DFT results

Formula; Symmetry; Theory; Electronic DOS at the Fermi energy [per eV per atom]
Ba2Pd2Bi3; Cmcm; r²SCAN+rVV10; 0.37
Sc5Sb; Cmmm; DFT (r2SCAN); 0.94
Cs3Rb2BaBr6; C2/m; r²SCAN+rVV10; 0.36
Ca2IrO4; P-62m; DFT (r2SCAN); 0.18
Cr3NiB3; Cmcm; DFT (r2SCAN); 0.44
Ni5Pt2Cu2; C2/m; DFT (r2SCAN); 0.94
V5Ru2Ir; I4/mmm; DFT (r2SCAN); 0.89
NbGa2Al; I4/mmm; DFT (r2SCAN); 0.14
Zr4Co7Ga6; Im-3m; DFT (r2SCAN); 0.55
Sr3Cu4Si2; C2/m; DFT (r2SCAN); 0.39
YPd2Sn2; P4/nmm; DFT (r2SCAN); 0.49
NiPt3Te8; C2/m; r²SCAN+rVV10; 0.36